DFT results

Q: What does r2SCAN with HSE06 band edges give for a Ga vacancy in CuGa₂AsSe₂ (I-4m2, No. 119) (in the growth regime where the defect forms most readily) (remark: further charges may be stable)?
A: The defect formation energy at mid-gap is 2.25 eV.

Task: estimate the r2SCAN+rVV10 result for the thallium indium zirconium bromide TlInZrBr₆ (P-31c, No. 163).
Answer: closest Zr–Br contact distance 2.64 Å, closest In–Br contact distance 3.20 Å and closest Tl–Br contact distance 3.26 Å

Task: estimate the r2SCAN shifted to the HSE06 gap result for MnCr2S4 (C2/m).
Answer: computed optical absorption onset relative to Eg 0.33 eV, photon energy at which the direct absorption coefficient reaches 10 μm⁻¹ 2.40 eV, α_dir(589 nm) 0.38 per μm and ideal solar cell efficiency for a 0.5 μm thick absorber with direct absorption only 16.7 %

Task: estimate the r²SCAN result for the cerium americium oxide Ce₆Am₄O₁₉ (Cm, No. 8) (remark: Two compounds that might be among its lowest competing phases, Ce5Am3O12 (structure by analogy, space group I2_12_12_1, with 40 atoms in its primitive cell) and Ce5Am11O24 (structure by analogy, space group P1, with 40 atoms in its primitive cell), went uncalculated, so the energy above the hull may be too low).
Answer: distance to the convex hull 14 meV per atom

Q: What does HSE06 give for Na2CdMnCl6 (R3)?
A: The highest Mn on-site moment magnitude within atom-centered spheres is 4.50 μ_B.

Task: estimate the r²SCAN result for NiCu₂Sn₄ intermetallic (C2/m, No. 12).
Answer: density of states within about 0.2 eV of the Fermi energy 0.322 states/eV per atom, modulus of rigidity (Hill average) 41.80 GPa, isotropic Young's modulus in the Voigt–Reuss–Hill (VRH) scheme 108.6 GPa, Poisson's ratio (Hill) 0.299, polycrystalline longitudinal elastic wave velocity vl 4.195 km/s and S-wave velocity of the polycrystalline material 2.247 km/s

Q: What does r²SCAN give for Ba3Ga2N4 (Pnna) (at 300 K)?
A: The cubic anharmonicity of the forces at classical thermal amplitudes as a percentage of the harmonic term is 18, the percent of heat-carrying phonon scattering due to four-phonon processes is 7 and the Wigner coherence term as a percentage of total κL is 19.

Q: What does r²SCAN give for discandium carbide (P-3m1, No. 164)?
A: The optical reflectivity at a wavelength of 589 nm is 32.58 %, the real part of the complex refractive index at 589 nm is 2.869, the real part of the complex refractive index at 193 nm is 1.900 and the extinction coefficient k at 193 nm is 1.904.

Q: What does r2SCAN+U give for LiNi(CO3)(SO4) (P21)?
A: The distance to the convex hull is 106 meV per atom and the calculated density is 2.78 g/cc.

Task: estimate the PBE0 result for a P dopant on a Si site in sinoite (disilicon dinitride oxide) (remark: some electrons of P_Si(-3) may be the host's own).
Answer: metastable (-2/-3) defect level above the top of the valence band 6.05 eV

Q: What does r²SCAN give for Ni₁₄PtCu intermetallic (Amm2, No. 38)?
A: The average net Bader charge per Ni atom is 0.04 e, the average net Bader charge per Pt atom is -0.70 e and the average net Bader charge per Cu atom is 0.14 e.

Task: estimate the HSE06 result for the (100) face of cesium phosphide CsP₇ (Pbcm, No. 57) (outermost layer P, subsurface 2 P, from the bulk band edges).
Answer: conduction band minimum below the vacuum level 2.61 eV